Simulation summary

Task: estimate the r²SCAN+rVV10 result for monoclinic AuBi23Se24Te24 [Cm].
Answer: unit cell volume 4599 Å³, number of formula units Z 2 and volume per atom 31.94 Å³